Simulation summary

1. CsY14Zr7Ni14Si14Cl14 (space group P-3): r2SCAN+rVV10 enthalpy of formation -1.42 eV atom⁻¹
2. La6WO12 (space group R-3), interchange of one La atom and one W atom, charge: 0: r²SCAN site-exchange energy for two neighboring atoms 1.76 eV
3. Li2MnSnBr6 (space group R3): r2SCAN+U+rVV10 Bader volume averaged over Li sites 3.9 Å^3, Bader volume averaged over Mn sites 12.5 Å^3, Bader volume averaged over Sn sites 23.4 Å^3, Bader volume averaged over Br sites 36.5 Å^3
4. film of tetragonal CuBSe2(101) on orthorhombic barium carbonate (101): r2SCAN+rVV10 with HSE06 band edges valence band offset (film relative to the substrate) 2.76 eV, conduction band offset (film relative to the substrate) -1.16 eV
5. La8PdAs3Te4 (space group R-3m): r2SCAN+rVV10 enthalpy of formation -1.72 eV atom⁻¹
6. LaInTe2 (space group Amm2): HSE06 + spin-orbit coupling undoped a-axis Seebeck coefficient at room temperature -538 μV/K, undoped a-axis Seebeck coefficient at 600 K -282 μV/K, undoped a-axis Seebeck coefficient at 900 K -179 μV/K, thermopower S (undoped, b direction, 600 K) 51 μV/K, thermopower S (undoped, b direction, 900 K) 45 μV/K
7. Sc6C2NS2 (space group C2/m): r²SCAN enthalpy of formation -1.53 eV atom⁻¹
8. RuB (ruthenium monoboride) (space group Immm): r²SCAN average imaginary part of the interband relative permittivity (800–2500 nm) 14
9. ScOsO4 (space group I41md): r²SCAN maximum altermagnetic spin splitting 0.63 eV, average AM spin splitting 0.150 eV
10. antiferroelectric potassium cyanide: PBE+D3 bulk modulus 17 GPa [measured: KCN (NaCl type, Fm-3m): bulk modulus 14.3 GPa]
11. Y4PdIn (space group F-43m): r²SCAN Y-4d N(EF) per eV per Y atom 1.04, Pd-4d N(EF) per eV per Pd atom 0.12, In-5s N(EF) per eV per In atom 0.019, In-5p N(EF) per eV per In atom 0.39
12. tetragonal K2MgH4(001) on orthorhombic bismuth oxysulfide (011): r2SCAN+rVV10 work of separation (WoS) 0.524 J m⁻², shortest nearest-neighbor distance across the interface 2.11 Å, interface dipole (ID) -1.18 eV